DFT results

formula, space group, functional, mean atomic volume [Å³/atom]
BaMoS4, I4_1/a, DFT (r2SCAN), 28.6